Simulation summary

TcK3O4 (Pmn21) by r²SCAN → E_hull 13 meV per atom, cohesion energy 4.23 eV atom⁻¹, volumetric mass density 3.01 g cm⁻³
C10H10ClN3O2S (P-1) by r2SCAN+rVV10 → E_hull 357 meV per atom, cohesion energy 4.72 eV atom⁻¹, volumetric mass density 1.63 g cm⁻³
LuAlB2O6 (R-3) by r²SCAN → E_hull 10 meV per atom, cohesion energy 6.88 eV atom⁻¹, volumetric mass density 5.60 g cm⁻³
SnBaNa2O4 (I-42m) by r²SCAN → E_hull 65 meV per atom, cohesion energy 4.42 eV atom⁻¹, volumetric mass density 4.75 g cm⁻³, energy of formation including the spin-orbit interaction -2.066 eV atom⁻¹